Calculated properties

Compound & Space group & Method & Result \\
\hline
Ba2TiPbO6 & Fm-3m & PBEsol & cell volume 562.9 Å³; number of atoms in the cell 40 \\
MnNi5 & Cmmm & MEAM (force field) & unit-cell volume (Z = 2) 134.0 Å³ \\
La2O2(CO3) & Ama2 & r²SCAN+rVV10 & cell volume (32 atoms) 456.0 Å³ \\
HfTiCN & P3m1 & PBE & unit cell volume 44.47 Å³; number of formula units Z 1 \\
D019 Mn3Ge & - & r2SCAN & cell volume V (8 atoms) 112.8 Å³ \\
Nb3HfO8 & Pmmm & PET-OMAD-S (machine-learned potential) & volume of the unit cell (12 atoms) 142.7 Å³ \\
GeBiTe3 & P-31m & PBEsol+D3 & conventional cell volume (Z = 2) 313.8 Å³ \\
Li2HgHfF8 & I-4 & r2SCAN & unit-cell volume (Z = 2) 278.6 Å³ \\